DFT results

[HSE06 hybrid DFT] MnAuNiAl [Pmmm] (remark: not the ground state; doubtful: it relaxed to a cell whose proportions differ from the given one's by over 8%): cell volume V (Z = 1) = 58.50 Å³
[GGA-PBEsol] CdPbSnSe3 [P3m1]: volume of the conventional unit cell = 154.1 Å³, number of formula units Z = 1, volume per atom = 25.68 Å³
[r2SCAN meta-GGA] TlInRuH6 [P312]: cell volume = 113.9 Å³, number of formula units Z = 1
[r2SCAN meta-GGA] ScRh2Ga [P4/mmm]: unit cell volume (Z = 1) = 59.12 Å³
[r2SCAN+rVV10] C4H6CoN14 [P-1]: unit cell volume (50 atoms) = 495.5 Å³
[r2SCAN meta-GGA] CuCo2BiO4 [C2/m]: cell volume V = 180.6 Å³, number of formula units Z = 2
[r2SCAN meta-GGA] Ta2CAs [P63/mmc]: cell volume = 226.1 Å³, number of atoms in the cell = 16
[HSEsol+SOC] La3Cd2Sn4 [C2/m]: volume of the conventional unit cell = 501.1 Å³, number of formula units Z = 2, volume per atom = 27.84 Å³
[DFT-LDA] Mg2Si [Fm-3m]: unit-cell volume (Z = 4) = 245.1 Å³
[DFT-LDA] Pu4SeS3 [Pm-3m]: unit cell volume (8 atoms) = 167.4 Å³
[r2SCAN meta-GGA] Sc4ZrN2 [C2/m]: cell volume (Z = 12) = 1416 Å³
[PBE+D3(BJ)] NbNBr [P-3m1]: unit cell volume (Z = 4) = 207.1 Å³, volume per atom = 17.26 Å³
[r2SCAN+rVV10] vanadium disulfide (VS2) [P63mc] (remark: not the ground state; doubtful): cell volume = 103.7 Å³, number of atoms in the cell = 6
[HSEsol] Hf4Mo [Fmmm]: cell volume (Z = 4) = 407.8 Å³
[r2SCAN meta-GGA] ScThN2 [R-3m]: volume of the unit cell (hexagonal axes, Z = 3) = 172.7 Å³
[HSE06 hybrid DFT] gallium antimonate (GaSbO4) [P21/c]: volume of the conventional unit cell (Z = 2) = 129.4 Å³
[DFT-LDA] antimony(III) sulfide (Sb2S3) [C2/m]: unit-cell volume = 457.3 Å³, number of atoms in the cell = 20
[PET-OMAD-S (machine-learned potential)] Ag4Zn2Si2Se5S3 [P1]: cell volume V (16 atoms) = 355.1 Å³, volume per atom = 22.19 Å³
[GGA-PBEsol] TiV2 [I4/mmm]: volume of the conventional unit cell (Z = 2) = 85.06 Å³, volume per atom = 14.18 Å³
[SOGGA11] Pb2Cd3SeTe4 [I4mm]: unit-cell volume (20 atoms) = 584.2 Å³
[PW91] In2Ga3Sb5 [R3m]: unit cell volume (hexagonal axes) = 989.9 Å³, number of atoms in the cell = 30
[r2SCAN meta-GGA] β-copper(I) aluminate: conventional cell volume (Z = 4) = 175.7 Å³
[r2SCAN meta-GGA] CdHfF6 [Fm-3m]: unit cell volume = 598.2 Å³, number of atoms in the cell = 32
[SevenNet-l3i5 (machine-learned potential)] Ga2Al5P4Sb3 [R3m]: volume of the unit cell (hexagonal axes) = 1025 Å³, number of formula units Z = 3